Within r2SCAN, the (211) surface plane of Ni₂W(CN)₈ (I4/mcm) (C-terminated, with N, C and C beneath) is found to have an outer atoms move out from slab middle (C) of -1.13 Å.

Within r2SCAN, the (010) surface plane of Sr₅Nb₅O₁₇ (Pnnm) (O-terminated, with Sr beneath) is found to have an outer atoms move out from slab middle (O) of -0.06 Å.

Within r2SCAN, the (101) surface of Zr4CN (Imma) (ending in half a plane of C over 4 Zr) is found to have an outer atoms move out from slab middle (C) of -0.26 Å.

Within r2SCAN, the (100) surface plane of aluminum (Al) (Im3̄m) (terminated by a half layer of Al, with Al beneath) is found to have an outer atoms move out from slab middle (Al) of -0.26 Å.